r²SCAN with spin–orbit coupling run on CdHg2MgTe4 (I-42m, tetragonal), electrons in the conduction band (remark: The undoped crystal's own electrons and holes change the coefficient by 10 μV/K or more up to 10¹⁸ per cm³ at 900 K, and the second set's often at heavier doping and lower temperature too. Those values hang on the gap, and on giving electrons and holes the same relaxation time. r2SCAN usually makes a gap too narrow. HSE06 gives these bands a gap of 0.85 eV) finished: highest power factor over relaxation time (300 K) = 0.94 ×10¹⁰ W/(m K² s), highest power factor over relaxation time (600 K) = 4.2 ×10¹⁰ W/(m K² s), highest power factor over relaxation time (900 K) = 11 ×10¹⁰ W/(m K² s)
r²SCAN+U with spin–orbit coupling run on Zn2Mo3O8 (P63mc), electrons (remark: The electrons are so heavy that they may hop rather than move in bands, which the calculation assumes) finished: highest power factor over relaxation time (300 K) = 14 ×10¹⁰ W/(m K² s), highest power factor over relaxation time (600 K) = 11 ×10¹⁰ W/(m K² s), highest power factor over relaxation time (900 K) = 9.9 ×10¹⁰ W/(m K² s)
r²SCAN with spin–orbit coupling run on BiTeI (P3m1, trigonal), hole carriers (remark: The undoped crystal's own electrons and holes change the coefficient by 10 μV/K or more up to 10¹⁹ per cm³ at 600 K and up to 10¹⁹ at 900 K, and the second set's often at heavier doping and lower temperature too. Those values, of which some even have their sign reversed, hang on the gap, and on giving electrons and holes the same relaxation time. r2SCAN usually makes a gap too narrow. HSE06 gives these bands a gap of 0.44 eV) finished: highest power factor over relaxation time (with a coefficient of at least 100 microvolt per K, 300 K) = 3.9 ×10¹⁰ W/(m K² s)
r²SCAN with spin–orbit coupling run on V2Bi4O11 (P-1, triclinic), electrons in the conduction band finished: highest power factor over relaxation time (300 K) = 10 ×10¹⁰ W/(m K² s), highest power factor over relaxation time (600 K) = 19 ×10¹⁰ W/(m K² s), highest power factor over relaxation time (900 K) = 20 ×10¹⁰ W/(m K² s)
HSE06 with spin–orbit coupling run on AuYBaTeSe2 (Cmcm, orthorhombic), hole carriers finished: highest power factor over relaxation time (300 K) = 6.0 ×10¹⁰ W/(m K² s), highest power factor over relaxation time (600 K) = 13 ×10¹⁰ W/(m K² s), highest power factor over relaxation time (900 K) = 20 ×10¹⁰ W/(m K² s)
r²SCAN with spin–orbit coupling run on Zn4P6N12Te (I-43m, cubic), hole carriers (remark: The holes are so heavy that they may hop rather than move in bands, which the calculation assumes) finished: highest power factor over relaxation time (300 K) = 15 ×10¹⁰ W/(m K² s), highest power factor over relaxation time (600 K) = 16 ×10¹⁰ W/(m K² s), highest power factor over relaxation time (900 K) = 16 ×10¹⁰ W/(m K² s)
HSE06 with spin–orbit coupling run on V2Sr4O9 (P-3c1, trigonal), hole carriers (remark: The holes are so heavy that they may hop rather than move in bands, which the calculation assumes) finished: highest power factor over relaxation time (300 K) = 6.7 ×10¹⁰ W/(m K² s), highest power factor over relaxation time (600 K) = 7.0 ×10¹⁰ W/(m K² s), highest power factor over relaxation time (900 K) = 6.8 ×10¹⁰ W/(m K² s)
HSE06 with spin–orbit coupling run on AuCsSe3 (C2/c, monoclinic), hole carriers finished: highest power factor over relaxation time (with a coefficient of at least 100 microvolt per K, 300 K) = 6.0 ×10¹⁰ W/(m K² s)
HSE06 with spin–orbit coupling run on RhBa2TeO6 (R-3m, rhombohedral), electrons in the conduction band finished: highest power factor over relaxation time (300 K) = 14 ×10¹⁰ W/(m K² s), highest power factor over relaxation time (600 K) = 17 ×10¹⁰ W/(m K² s), highest power factor over relaxation time (900 K) = 21 ×10¹⁰ W/(m K² s)
r²SCAN with spin–orbit coupling run on Cu2ScGaO4 (P-3m1), holes (remark: The undoped crystal's own electrons and holes change the coefficient by 10 μV/K or more up to 10¹⁸ per cm³ at 900 K, and the second set's often at heavier doping and lower temperature too. Those values hang on the gap, and on giving electrons and holes the same relaxation time. r2SCAN usually makes a gap too narrow. HSE06 gives these bands a gap of 2.50 eV) finished: highest power factor over relaxation time (300 K) = 48 ×10¹⁰ W/(m K² s), highest power factor over relaxation time (600 K) = 74 ×10¹⁰ W/(m K² s), highest power factor over relaxation time (900 K) = 86 ×10¹⁰ W/(m K² s)
r²SCAN with spin–orbit coupling run on MoZnN2 (P6_3/mmc, hexagonal), electrons in the conduction band (remark: The undoped crystal's own electrons and holes change the coefficient by 10 μV/K or more up to 10¹⁸ per cm³ at 600 K and up to 10¹⁹ at 900 K, and the second set's often at heavier doping and lower temperature too. Those values hang on the gap, and on giving electrons and holes the same relaxation time. r2SCAN usually makes a gap too narrow. HSE06 gives these bands a gap of 0.98 eV) finished: highest power factor over relaxation time (300 K) = 18 ×10¹⁰ W/(m K² s), highest power factor over relaxation time (600 K) = 49 ×10¹⁰ W/(m K² s), highest power factor over relaxation time (900 K) = 88 ×10¹⁰ W/(m K² s)
HSE06 with spin–orbit coupling run on Al2BaSe4 (Cccm, orthorhombic), electrons in the conduction band finished: highest power factor over relaxation time (with a coefficient of at least 100 microvolt per K, 300 K) = 3.1 ×10¹⁰ W/(m K² s)
HSE06 with spin–orbit coupling run on AlInZnTe3Se (P1, triclinic), hole carriers finished: highest power factor over relaxation time (with a coefficient of at least 100 microvolt per K, 300 K) = 3.8 ×10¹⁰ W/(m K² s), highest power factor over relaxation time (with a coefficient of at least 100 microvolt per K, 600 K) = 30 ×10¹⁰ W/(m K² s)
HSE06 with spin–orbit coupling run on AlGaBaO4 (C2, monoclinic), hole carriers finished: highest power factor over relaxation time (300 K) = 8.3 ×10¹⁰ W/(m K² s), highest power factor over relaxation time (600 K) = 12 ×10¹⁰ W/(m K² s), highest power factor over relaxation time (900 K) = 13 ×10¹⁰ W/(m K² s)
r²SCAN with spin–orbit coupling run on erniggliite (SnTl2As2S6), hole carriers (remark: The undoped crystal's own electrons and holes change the coefficient by 10 μV/K or more up to 10¹⁸ per cm³ at 900 K, and the second set's often at heavier doping and lower temperature too. Those values hang on the gap, and on giving electrons and holes the same relaxation time. r2SCAN usually makes a gap too narrow. HSE06 gives these bands a gap of 1.64 eV) finished: highest power factor over relaxation time (300 K) = 23 ×10¹⁰ W/(m K² s), highest power factor over relaxation time (600 K) = 49 ×10¹⁰ W/(m K² s), highest power factor over relaxation time (900 K) = 62 ×10¹⁰ W/(m K² s)
r²SCAN with spin–orbit coupling run on Sn2BeMgP4 (I-4, tetragonal), electrons in the conduction band finished: highest power factor over relaxation time (300 K) = 15 ×10¹⁰ W/(m K² s), highest power factor over relaxation time (600 K) = 53 ×10¹⁰ W/(m K² s), highest power factor over relaxation time (900 K) = 94 ×10¹⁰ W/(m K² s)
r²SCAN with spin–orbit coupling run on Al3YO6 (C2/c, monoclinic), electrons in the conduction band finished: highest power factor over relaxation time (300 K) = 2.9 ×10¹⁰ W/(m K² s), highest power factor over relaxation time (600 K) = 7.6 ×10¹⁰ W/(m K² s), highest power factor over relaxation time (900 K) = 13 ×10¹⁰ W/(m K² s)
HSE06 with spin–orbit coupling run on InCuSiTe4 (I-4, tetragonal), hole carriers finished: highest power factor over relaxation time (with a coefficient of at least 100 microvolt per K, 300 K) = 6.4 ×10¹⁰ W/(m K² s)
r²SCAN with spin–orbit coupling run on Ga2Mg2Se5 (P-3m1, trigonal), electrons in the conduction band (remark: The undoped crystal's own electrons and holes change the coefficient by 10 μV/K or more up to 10¹⁸ per cm³ at 900 K, and the second set's often at heavier doping and lower temperature too. Those values hang on the gap, and on giving electrons and holes the same relaxation time. r2SCAN usually makes a gap too narrow. HSE06 gives these bands a gap of 1.24 eV) finished: highest power factor over relaxation time (300 K) = 1.6 ×10¹⁰ W/(m K² s), highest power factor over relaxation time (600 K) = 4.6 ×10¹⁰ W/(m K² s)
r²SCAN with spin–orbit coupling run on ordered Hf0.5Ti0.5O2 (Cmmm, orthorhombic), electrons in the conduction band finished: highest power factor over relaxation time (300 K) = 24 ×10¹⁰ W/(m K² s), highest power factor over relaxation time (600 K) = 53 ×10¹⁰ W/(m K² s), highest power factor over relaxation time (900 K) = 69 ×10¹⁰ W/(m K² s)
HSE06 with spin–orbit coupling run on Zr3Ba4O10 (I4/mmm, tetragonal), electrons in the conduction band finished: highest power factor over relaxation time (300 K) = 6.1 ×10¹⁰ W/(m K² s), highest power factor over relaxation time (600 K) = 19 ×10¹⁰ W/(m K² s), highest power factor over relaxation time (900 K) = 37 ×10¹⁰ W/(m K² s)
r²SCAN with spin–orbit coupling run on SiP2O7 (P2_1/c, monoclinic), electrons in the conduction band finished: highest power factor over relaxation time (300 K) = 3.0 ×10¹⁰ W/(m K² s), highest power factor over relaxation time (600 K) = 8.2 ×10¹⁰ W/(m K² s), highest power factor over relaxation time (900 K) = 15 ×10¹⁰ W/(m K² s)
r²SCAN with spin–orbit coupling run on MgNaSb (P4/nmm, tetragonal), electrons in the conduction band finished: highest power factor over relaxation time (300 K) = 10 ×10¹⁰ W/(m K² s), highest power factor over relaxation time (600 K) = 32 ×10¹⁰ W/(m K² s), highest power factor over relaxation time (900 K) = 60 ×10¹⁰ W/(m K² s)
r²SCAN with spin–orbit coupling run on Ga2Th (P6/mmm, hexagonal), electrons in the conduction band (remark: The undoped crystal's own electrons and holes change the coefficient by 10 μV/K or more up to 10²¹ per cm³ at 300 K, up to 10²¹ at 600 K and up to 10²¹ at 900 K, and the second set's often at heavier doping and lower temperature too. Those values hang on the overlap, and on giving electrons and holes the same relaxation time. r2SCAN can close a real gap) finished: highest power factor over relaxation time (300 K) = 20 ×10¹⁰ W/(m K² s), highest power factor over relaxation time (600 K) = 56 ×10¹⁰ W/(m K² s), highest power factor over relaxation time (900 K) = 86 ×10¹⁰ W/(m K² s)